Computed values

[DFT (r2SCAN)] AlGaHgS₃Se (P1), biaxially strained by -1% in the (010) plane: computed smallest direct gap = 1.988 eV
[hybrid DFT (HSE06)] AlAu₃Ga₄Y₂ (C222): density of states within about 0.4 eV of the Fermi level = 0.305 states/eV per atom